Calculated properties

With DFT-PBEsol, we obtain for rhombohedral Ga7As6Sb (space group R3m) a lowest optical phonon at the zone centre (negative if imaginary) of 31.26 cm⁻¹, a mean lattice thermal conductivity at 300 K of 20.32 W/(m K), a lattice thermal conductivity across the c axis at 300 K of 22.62 W/(m K), a lattice thermal conductivity along the c axis at 300 K of 15.71 W/(m K) and a mean lattice thermal conductivity at 300 K with a single isotope of each element of 20.67 W/(m K).
Calculations on monoclinic Ni4Au3In3 (space group P2/m) with DFT-r2SCAN yield an elastic Debye temperature of 234.2 K.
With G₀W₀@HSE06, we obtain for monoclinic Na13Sn4TcO18 (space group C2) (start: HSE06) a least direct gap by G0W0 from HSE06 of 2.67 eV and an excess of the least direct gap over the band gap by G0W0 from HSE06 of 0.00 eV.
With DFT-r2SCAN, we obtain for the (110) surface of PdIn (space group Pm-3m) a work function of 4.55 eV.
Calculations on tetragonal MgCdZn2S4 (space group I-42m) with DFT-PBEsol yield a lowest optical phonon at the zone centre (negative if imaginary) of 71.55 cm⁻¹.
Calculations on orthorhombic BaMg2As2 (space group Fddd) with r²SCAN+rVV10 yield an electron density of states mass of 0.40 m_e, an effective density of conduction states at 300 K of 6.2e+18 per cm³, a distance to the next conduction band of 0.75 eV, a hole mass of 0.58 m_e, a hole density of states mass of 1.3 m_e and an effective density of valence states at 300 K of 3.6e+19 per cm³.
Calculations on monoclinic KAu(IO3)4 (space group C2) with DFT-r2SCAN yield a mean Bader charge (K) of 0.90 e, a mean Bader charge (Au) of 1.27 e, a mean Bader charge (I) of 2.68 e and a mean Bader charge (O) of -1.07 e.
Calculations on BiCuF6 (space group Fm-3m) with r²SCAN shifted to the HSE06 gap yield a direct absorption at 589 nm of 17 per μm and an efficiency of an ideal solar cell 0.5 μm thick by direct absorption of 28.4 %.
Calculations on monoclinic titanium tetrafluoride (space group P2_1/c) with r²SCAN+rVV10 yield an electron mass (along b) of 2.8 m_e and an electron mass (along c) of 4.2 m_e.
Calculations on Lu2NiMnO6 (space group P21/c) with r²SCAN+U yield a hole mass (at 15° from the normal to the ab plane) of 3.1 m_e, a hole mass (along b) of 3.2 m_e and a hole mass (at 15° from a) of 4.1 m_e.
With r²SCAN+rVV10, we obtain for orthorhombic KAg2NbSe4 (space group Ama2) an electron mass (along a) of 0.82 m_e, an electron mass (along c) of 1.7 m_e and an electron mass (along b) of 9.4 m_e.
With DFT-r2SCAN, we obtain for Mg2Ag3In (space group C2/c) a plasma frequency of 5.63 eV, a rms Fermi velocity of 9.64 ×10⁵ m/s, a resistivity times mean free path of 16.2 ×10⁻¹⁶ Ω m², a lowest plasma frequency of 5.14 eV, a highest plasma frequency of 5.93 eV and a resistivity times mean free path along best axis of 15.3 ×10⁻¹⁶ Ω m².
With DFT-r2SCAN, we obtain for tetragonal BaYMn4P4 (space group P4/mmm) a volume of 18.4 Å³/atom.
With r²SCAN+U, we obtain for orthorhombic AuV2O6 (space group Ibam) a nearest neighbours (V–O) of 1.67 Å and a nearest neighbours (Au–O) of 2.09 Å.
Calculations on trigonal Sn2GeO6 (space group P-31m) with r²SCAN+rVV10 yield an energy of formation of -1.71 eV/atom.
With DFT-r2SCAN, we obtain for cubic ScRhIr6 (space group Fm-3m) a shear modulus of 189 GPa, a Young's modulus of 471 GPa, a Poisson ratio of 0.25, a density of 18.6 g/cm³, a hydrostatic bulk modulus of 309 GPa and a universal anisotropy index of 0.27.
Calculations on a tetragonal TaMoN(001)/rock-salt PbPo(100) junction with r²SCAN+rVV10 yield a shortest distance across of 3.16 Å and an interface dipole of -1.11 eV.
Calculations on monoclinic nickel ultraphosphate (space group P2_1/c) with r²SCAN+U yield a site moments (Ni) of 1.75 μB.
Calculations on orthorhombic PdPtCuIn (space group Pmmm) with DFT-r2SCAN yield a mean Bader charge (Pd) of -0.35 e, a mean Bader charge (Pt) of -0.76 e, a mean Bader charge (Cu) of 0.23 e and a mean Bader charge (In) of 0.88 e.
With DFT-r2SCAN, we obtain for Mg2MnTi2S6 (space group C2/m) an energy of formation of -1.48 eV/atom.
Calculations on CuSnSbS4 (space group Imma) with DFT-r2SCAN yield a nearest neighbours (Cu–S) of 2.29 Å, a nearest neighbours (Sn–S) of 2.59 Å and a nearest neighbours (Sb–S) of 2.72 Å.
Calculations on orthorhombic La2O2(O2) (space group Immm) with DFT-HSE06 yield a calculated band gap of 4.51 eV.
Calculations on orthorhombic Sr2CoPdIn4 (space group Amm2) with DFT-r2SCAN yield a nearest neighbours (Co–In) of 2.73 Å, a nearest neighbours (Pd–In) of 2.80 Å, a nearest neighbours (Sr–Pd) of 3.13 Å and a nearest neighbours (Sr–Co) of 3.17 Å.
With DFT-r2SCAN, we obtain for NiAgSn6 (space group R-3) a width of hyperbolic range of 0.00 eV and a mean interband ε2 from 800 to 2500 nm of 83.
With DFT-r2SCAN, we obtain for orthorhombic vanadium arsenide (space group Cmcm) a resistivity times mean free path along worst axis of 39.9 ×10⁻¹⁶ Ω m².
Calculations on orthorhombic AuAlTe2 (space group Ibam) with r²SCAN+rVV10 yield a rms displacement along one axis at 0 K (Au) of 0.048 Å, a rms displacement along one axis at 0 K (Al) of 0.056 Å and a rms displacement along one axis at 0 K (Te) of 0.042 Å.
Calculations on cubic TiRuAl2 (space group F-43m) (at p = 4 GPa) with MS2 yield a calculated band gap of 0.48 eV.
Calculations on tetragonal Y4ZnIn3 (space group P4/mmm) with DFT-r2SCAN yield a resistivity times mean free path along worst axis of 33.8 ×10⁻¹⁶ Ω m².
With DFT-HSE06, we obtain for triclinic Fe7O2F14 (space group P-1) a sizes of the largest moments within atomic spheres (Fe) of 4.07 μB and a sizes of the largest moments within atomic spheres (F) of 0.14 μB.
With DFT-r2SCAN, we obtain for orthorhombic FeNi4Ir (space group Cmmm) a net moment of 1.12 μB/atom.
Calculations on cubic MgHfAu2 (space group Fm-3m) with AM05 yield an energy of formation of -0.58 eV/atom.
With r²SCAN+rVV10, we obtain for amorphous Hf52Si48 oxynitride with 50% N (remark: a learned potential made the glass; this method failed its lab check; its conductivities tend to be low) a Allen-Feldman thermal conductivity (100 K) of 0.325 W/(m K), a Allen-Feldman thermal conductivity (150 K) of 0.462 W/(m K), a Allen-Feldman thermal conductivity (200 K) of 0.572 W/(m K), a Allen-Feldman thermal conductivity (250 K) of 0.657 W/(m K), a Allen-Feldman thermal conductivity (400 K) of 0.811 W/(m K) and a Allen-Feldman thermal conductivity (500 K) of 0.864 W/(m K).